DFT results

Crystal; Symmetry; Method; Remark; Result
AuPt; P-6m2; HSE12s; -; unit cell volume (2 atoms) 40.56 Å³
Ca2CdH6; I4/mmm; WC; -; "unit cell volume 196.9 Å³; number of formula units Z 2; volume per atom 10.94 Å³"
GaAl3As4; Pmm2; revTPSS; -; "unit cell volume 183.5 Å³; number of atoms in the cell 8"
YAlSi; P-62m; PET-MAD-S 1.6 (machine-learned potential); -; "unit cell volume 177.0 Å³; number of formula units Z 3"
Rb3Nd2DySe6; C2/m; r2SCAN+rVV10; -; "unit cell volume 755.0 Å³; number of atoms in the cell 24; volume per atom 31.46 Å³"
ZnSc2Ga2O7; P-6m2; DFT (r2SCAN); -; "unit cell volume (Z = 2) 267.6 Å³; volume per atom 11.15 Å³"
Ba2Cu(AsO4)2; P-1; DFT (r2SCAN); -; "unit cell volume 199.0 Å³; number of atoms in the cell 13"
Sr2BiCrO6; C2/m; r2SCAN+U; -; unit cell volume (Z = 2) 260.8 Å³
Hf2NbTiSi4; Pm; SevenNet-0 (machine-learned potential); -; unit cell volume (Z = 1) 130.4 Å³
MgTi4V7O16; R-3m; r2SCAN+U; -; unit cell volume (hexagonal axes, Z = 3) 922.3 Å³
ZrPtAu; I4mm; DFT (r2SCAN); -; unit cell volume (6 atoms) 108.3 Å³
Ir2RhAl3; P-3m1; MACE-MPA-0 (machine-learned potential); -; "unit cell volume 81.65 Å³; number of formula units Z 1; volume per atom 13.61 Å³"
Nb2H; C2/m; rev-vdW-DF2; -; "unit cell volume 77.04 Å³; number of formula units Z 2"
Cr2CGe MAX phase; P63/mmc; DFT (PBE); -; unit cell volume (Z = 2) 89.63 Å³
GaAl3Sb4; R3m; DFT (LDA); -; unit cell volume (hexagonal axes, 24 atoms) 677.7 Å³
Ac2CrAlO6; P4/mmm; CHGNet 0.3.0 (machine-learned potential); not the ground state; unit cell volume (Z = 1) 122.1 Å³
SrSnTe2; R-3m; hybrid DFT (HSE06); -; "unit cell volume (hexagonal axes, Z = 3) 423.0 Å³; volume per atom 35.25 Å³"
Ag3Hf2F14; C2/m; DFT (PBE); -; unit cell volume (38 atoms) 602.3 Å³
CsCl-type ScPt; -; DFT (LDA); -; "unit cell volume 33.61 Å³; number of atoms in the cell 2; volume per atom 16.81 Å³"
Nb5N7; C2/m; DFT (r2SCAN); -; unit cell volume (Z = 2) 277.2 Å³
α-stannous selenide; -; AM05; -; "unit cell volume (8 atoms) 210.1 Å³; volume per atom 26.26 Å³"
Sc3Mg8; R-3m; r2SCAN+rVV10; -; unit cell volume (hexagonal axes, 33 atoms) 742.5 Å³
KScZr2O6; P4/mmm; DFT (PBEsol); -; "unit cell volume 133.5 Å³; number of atoms in the cell 10"
Ga4As3P; P-43m; DFT (PBEsol); -; "unit cell volume 175.8 Å³; number of formula units Z 1"